First-principles data

MnCo$_{2}$Sn$_{3}$ (space group Cmmm) / PBEsol / electronic mean free path λ at T = 300 K weighted by contribution to the current 5.5 nm / abs((j_↑ − j_↓)/(j_↑ + j_↓)) 0.0 %
Ag3Au12Al (space group P4/mmm) / r2SCAN / L* (CIELAB colour) 88 / a* 9 / colour coordinate b* 24 / CIE 1976 a,b chroma 26
Hf2CuAs (space group P21/m) / r2SCAN / elastic tensor component C$_{44}$ 130 GPa / elastic tensor component C$_{55}$ 79.1 GPa / elastic tensor component C$_{66}$ 94.2 GPa / elastic tensor component C$_{15}$ -6.2 GPa / elastic tensor component C$_{25}$ 7.8 GPa / elastic tensor component C$_{35}$ -14.1 GPa
a-Zn$_{33.3}$Sn$_{8.5}$Ga$_{3.1}$O$_{55.1}$ / r2SCAN with HSE06's shift (remark: a learned potential made the glass) / refractive index at 633 nm 2.050
CuC$_{3}$N$_{3}$H$_{4}$Br (space group P$\bar{1}$), p-type transport / r2SCAN + SOC (remark: The holes are so heavy that they may hop rather than move in bands, which the calculation assumes) / thermopower S with 1e+18 carriers/cm³ at 300 K 768 μV/K / thermopower S with 1e+19 carriers/cm³ at 300 K 570 μV/K / thermopower S with 1e+20 carriers/cm³ at 300 K 372 μV/K / thermopower S with 1e+21 carriers/cm³ at 300 K 170 μV/K
CaPtP (space group I4$_{1}$md) / r2SCAN / unscreened Drude plasma energy 4.12 eV / minimum Drude plasma frequency over polarization directions 3.79 eV / position of the lowest plasmon resonance 14.76 eV / total solar absorptance of an opaque surface 50 % / luminous transmittance T$_{lum}$ for a 10 nm thin film 31 % / bandwidth of hyperbolic dispersion 0.00 eV
Mg$_{3}$Ge$_{2}$Nb$_{2}$O$_{12}$ (space group P$\bar{1}$) / r2SCAN+U / magnetization M 0.00 μ_B/atom
ordered Hg$_{0.5}$Zn$_{0.5}$Se (space group Cm) / GW (G0W0@r2SCAN) / theoretical direct gap E$_{g}$^dir 0.87 eV / quasi-particle pole strength at the valence band top 0.72 / quasiparticle renormalization factor Z at the CBM 0.75 / theoretical E$_{g}$ (with SOC) 0.80 eV / theoretical minimum direct band gap with spin-orbit coupling 0.80 eV
Cu(110) contact to 1L-phosphorene / r2SCAN+rVV10 (remark: the sheet didn't stay whole) / unrelaxed work of separation W$_{sep}$ 1.842 J/m^2 / height of the monolayer above the substrate surface 1.97 Å / WF of the contact 4.464 eV / shift of the vacuum level caused by the 2D overlayer 0.063 eV
MgCuAuGa (space group F$\bar{4}$3m) / r2SCAN / number of 3d electrons per copper atom in filled states 9.8 / centroid of the occupied Cu 3d PDOS (E$_{F}$ = 0) -3.38 eV / number of 5d electrons per gold atom in filled states 9.7 / centroid of the occupied Au 5d PDOS (E$_{F}$ = 0) -5.73 eV / number of 4s electrons per gallium atom in filled states 1.5 / centroid of the occupied Ga 4s PDOS (E$_{F}$ = 0) -7.08 eV
Ho$_{2}$(C$_{2}$O$_{4}$)(HPO$_{3}$)$_{2}$·4H$_{2}$O (space group P$\bar{1}$) / r2SCAN / B/G 1.93 / longitudinal acoustic velocity 4.93 km s⁻¹ / shear wave velocity 2.73 km s⁻¹ / average acoustic velocity 3.04 km s⁻¹ / θ$_{D}$ 418 K / glass limit of κ$_{lat}$ 1.2 W m-1 K-1
Sn(SO$_{4}$)$_{2}$·2H$_{2}$O (space group P2$_{1}$/c) / HSE06 / theoretical energy band gap 5.77 eV
amorphous Hf₀.₇₄La₀.₁₇Si₀.₀₉O₁.₁₆₆N₀.₅ / r2SCAN+rVV10 (remark: a learned potential made the glass) / c$_{v}$ (harmonic, 500 K) 0.321 J g⁻¹ K⁻¹ / c$_{v}$ (harmonic, 600 K) 0.332 J g⁻¹ K⁻¹
Ag5PS4Cl2 (space group Amm2) / r2SCAN / specific isochoric heat capacity c$_{v}$ at T = 298 K 0.359 J g⁻¹ K⁻¹
Cs$_{3}$CeAc$_{2}$O$_{6}$ (space group C2/m) / HSE06 / magnitude of the largest Ce magnetic moment within atomic spheres 0.94 μ_B
Zr$_{2}$FeNi$_{3}$ (space group R$\bar{3}$m) / r2SCAN / number of 4d electrons per zirconium atom in filled states 3.2 / centroid of the occupied Zr 4d PDOS (E$_{F}$ = 0) -2.47 eV / number of 3d electrons per iron atom in filled states 6.6 / centroid of the occupied Fe 3d PDOS (E$_{F}$ = 0) -3.23 eV / number of 3d electrons per nickel atom in filled states 8.8 / centroid of the occupied Ni 3d PDOS (E$_{F}$ = 0) -2.48 eV